According to r2SCAN meta-GGA, PTi2 (I4/mmm) has a shear modulus of 85.1 GPa, a Young's modulus of 217 GPa, a negative ratio of transverse to axial strain of 0.27, a ρ of 4.78 g/cm³, a bulk modulus B of 158 GPa and a universal anisotropy index A^U of 0.46. Experiment gives PTi2 (phase not stated) a density of 4.67 g/cm³ (X-ray).

At the r2SCAN+rVV10 level, BaMg2Bi2(0001) with an Ag(111) overlayer shows a shortest interatomic distance across the interface of 2.80 Å and an interface dipole of 1.24 eV.

According to r2SCAN+rVV10, P2SbSe6Tl (P2_1) has a shear modulus of 10 GPa and a Young's modulus of 26 GPa.

At the HSE06+D3 level, β-gallium(II) sulfide (P6_3/mmc) (+1.5% uniaxial strain along [11-20]) shows a unit-cell parameter c of 15.76 Å, a ρ of 3.812 g/cm³, an average nearest-neighbor distance of 2.326 Å, a shortest center-to-vertex distance in the S coordination polyhedron of 2.326 Å, a maximum distance from S to its first-shell neighbors of 2.337 Å and an average strain perpendicular to the loading direction of -0.301 %. Measurements on unstrained GaS (P63/mmc) find a density of 3.864 g/cm³. Measurements on unstrained GaS (hexagonal, P63/mmc) find c = 15.5 Å.

According to r2SCAN meta-GGA, Sc3Zr (P4/mmm) has a ρ of 3.838 g/cm³, an average nearest-neighbor distance of 3.209 Å, a unit cell dimension a of 3.246 Å, a unit-cell parameter c of 9.282 Å and a mean distance between the scandium site and the 12 closest atoms of 3.274 Å.

According to HSE06 hybrid DFT, Ba2MnTeO6 (Fm-3m) (+1.5% biaxial strain in the (001) plane, other dimensions held) (remark: not the ground state; without LO-TO splitting) has an ω_max(Γ) of 696 cm⁻¹.

At the r2SCAN meta-GGA level, NbCo2Zn (Fm-3m) (remark: without LO-TO splitting) shows an ω_max(Γ) of 234 cm⁻¹.

According to r2SCAN meta-GGA, MoPt2Rh4 (P1) has a DOS at EF with SOC of 0.85 per eV per atom.

At the r2SCAN meta-GGA level, CsCl-type CdSm (Pm-3m) shows an intensity reflection coefficient at 450 nm of 46 %, an intensity reflection coefficient at 550 nm of 50 %, an intensity reflection coefficient at 633 nm of 52 % and an intensity reflection coefficient at 650 nm of 53 %.

At the r2SCAN meta-GGA level, CaScPd2Ga2 (P-3m1) shows a bare Drude plasma energy of 4.90 eV, a lowest principal unscreened plasma frequency of 3.90 eV, a position of the lowest plasmon resonance of 12.76 eV, an absorptance averaged over the solar spectrum in the opaque limit of 39 %, a VLT (10 nm film) of 33 % and a hyperbolic bandwidth of 0.25 eV.

At the r2SCAN meta-GGA level, InNiY (P-62m) (+3% biaxial strain in the (10-10) plane, other dimensions held) shows a mean density of states in a window of roughly ±0.2 eV centred on EF of 0.785 states/eV per atom and a mean in-plane stress σ∥ (positive = tensile) of 5.321 GPa.

According to r2SCAN meta-GGA, BaIr2Si9 (C2/c) has an E_f of -0.43 eV per atom.